Computed values

At the r2SCAN meta-GGA level, CaNi$_2$Rh$_3$ (P6/mmm, #191) shows an interband ε2 (3 eV) of 10 and an interband ε2 (5 eV) of 6.4.